Crystal  Space group  measured  Theory  Remark  Result
Ti<sub>3</sub>O<sub>3</sub>N<sub>2</sub>  Cmcm  -  r2SCAN, harmonic  -  r2SCAN ratio of the top to the bottom of the first phonon gap (1 if gapless) 1; vibrational zero-point energy at the r²SCAN level 75.9 meV atom⁻¹; harmonic vibrational entropy at 298 K from r2SCAN 124.8 J/(mol K)
non-crystalline indium-silicon-tellurium (11 at.% In, 21 at.% Si and 68 at.% Te)  -  -  r2SCAN+rVV10  a learned potential made the glass  vibrational contribution to the entropy at 300 K 5.33 k_B per atom; phonon zero-point energy 26.1 meV atom⁻¹
Ce<sub>3</sub>N<sub>2</sub>Te<sub>2</sub>  C2/m  -  r²SCAN  -  ΔE<sub>hull</sub> 20 meV atom⁻¹; cohesive energy (E<sub>coh</sub>) 5.52 eV atom⁻¹; total density of states (TDOS) at E<sub>F</sub> 1.58 per eV per atom; γ<sub>bare</sub> 26.11 mJ/(mol K²); mass density 6.72 g/cm³; formation energy with SOC -1.799 eV atom⁻¹
InRh<sub>5</sub>Ti<sub>4</sub>  P4/mmm  -  r²SCAN  -  ΔE<sub>hull</sub> 29 meV atom⁻¹; cohesive energy (E<sub>coh</sub>) 5.60 eV atom⁻¹; total density of states (TDOS) at E<sub>F</sub> 0.98 per eV per atom; γ<sub>bare</sub> 23.0 mJ/(mol K²); mass density 9.01 g/cm³
CoNi<sub>3</sub>Cs<sub>2</sub>F<sub>12</sub>  C2/m  -  r2SCAN+U  -  total density of states (TDOS) at E<sub>F</sub> 0.02 per eV per atom; γ<sub>bare</sub> 1.1 mJ/(mol K²); mass density 4.54 g/cm³
Sc<sub>2</sub>BiSe<sub>5</sub>  C2/m  -  PET-MAD, harmonic, at constant volume, on a structure that the potential relaxed and DFT didn't  -  MLIP harmonic C<sub>V</sub>(298 K) 191.2 J/(mol K)
InAg<sub>2</sub>Ca<sub>2</sub>  P4/mbm  -  r²SCAN  -  ΔE<sub>hull</sub> 38 meV atom⁻¹; cohesive energy (E<sub>coh</sub>) 2.84 eV atom⁻¹; total density of states (TDOS) at E<sub>F</sub> 0.52 per eV per atom; γ<sub>bare</sub> 6.15 mJ/(mol K²); mass density 5.43 g/cm³
Ra2YbSnO6  Fm-3m  -  r²SCAN  -  ΔE<sub>hull</sub> 3 meV atom⁻¹; cohesive energy (E<sub>coh</sub>) 5.15 eV atom⁻¹; total density of states (TDOS) at E<sub>F</sub> 0.30 per eV per atom; γ<sub>bare</sub> 7.0 mJ/(mol K²); mass density 9.08 g/cm³; formation energy with SOC -2.640 eV atom⁻¹
CrB-type NiB  -  heat capacity 34.63 J/(mol K) (298.15 K), standard entropy 30.13 J/(mol K) (298.15 K)  r²SCAN  -  wavenumber of the lowest-lying optical phonon at the Brillouin zone centre (negative if imaginary) 201.1 cm^-1; average linear thermal expansion coefficient at 300 K 9.046 ×10⁻⁶ K⁻¹; mode-averaged Grüneisen parameter at T = 300 K 1.895; C<sub>p</sub> at 300 K 37.90 J/(mol K); third-law entropy at 298.15 K 34.48 J/(mol K)
amorphous Al71Na29 oxide  -  -  r2SCAN+rVV10  a learned potential made the glass  vibrational contribution to the entropy at 300 K 1.95 k_B per atom; phonon zero-point energy 82.7 meV atom⁻¹
GaInSc<sub>2</sub>N<sub>4</sub>  R-3m  -  PET-OMAD-S (machine-learned potential)  -  wavenumber of the lowest-lying optical phonon at the Brillouin zone centre (negative if imaginary) 92.15 cm^-1; average linear thermal expansion coefficient at 300 K 9.500 ×10⁻⁶ K⁻¹; α<sub>⊥c</sub>(300 K) 9.912 ×10⁻⁶ K⁻¹; linear thermal expansion coefficient parallel to the c axis at 300 K 8.676 ×10⁻⁶ K⁻¹; mode-averaged Grüneisen parameter at T = 300 K 1.881; C<sub>p</sub> at 300 K 161.44 J/(mol K)
SnAu<sub>3</sub>Ca<sub>4</sub>  Pmm2  -  r²SCAN  -  ΔE<sub>hull</sub> 38 meV atom⁻¹; cohesive energy (E<sub>coh</sub>) 3.53 eV atom⁻¹; total density of states (TDOS) at E<sub>F</sub> 0.49 per eV per atom; γ<sub>bare</sub> 9.12 mJ/(mol K²); mass density 6.88 g/cm³; formation energy with SOC -0.797 eV atom⁻¹
Sr2NiCuP2  P-6m2  -  r²SCAN  -  ΔE<sub>hull</sub> 30 meV atom⁻¹; cohesive energy (E<sub>coh</sub>) 4.10 eV atom⁻¹; total density of states (TDOS) at E<sub>F</sub> 0.30 per eV per atom; γ<sub>bare</sub> 4.26 mJ/(mol K²); mass density 4.91 g/cm³
Ga<sub>5</sub>Ni<sub>2</sub>Hf<sub>4</sub>  P2/m  -  r²SCAN  -  ΔE<sub>hull</sub> 108 meV atom⁻¹; cohesive energy (E<sub>coh</sub>) 4.96 eV atom⁻¹; total density of states (TDOS) at E<sub>F</sub> 0.43 per eV per atom; γ<sub>bare</sub> 11.2 mJ/(mol K²); mass density 10.61 g/cm³; formation energy with SOC -0.515 eV atom⁻¹
AuCs<sub>5</sub>Br<sub>4</sub>  I4/mmm  -  r2SCAN+rVV10  -  molar heat capacity at constant volume at 50 K 195 J/(mol K); molar heat capacity at constant volume at 100 K 233 J/(mol K); molar heat capacity at constant volume at 200 K 245 J/(mol K); molar heat capacity at constant volume at 298 K 248 J/(mol K); molar heat capacity at constant volume at 600 K 249 J/(mol K); molar heat capacity at constant volume at 1000 K 249 J/(mol K)
Sr3NiAs2  Pnma  -  r2SCAN+rVV10  -  ΔE<sub>hull</sub> 120 meV atom⁻¹; cohesive energy (E<sub>coh</sub>) 3.82 eV atom⁻¹; total density of states (TDOS) at E<sub>F</sub> 0.08 per eV per atom; γ<sub>bare</sub> 1.08 mJ/(mol K²); mass density 4.95 g/cm³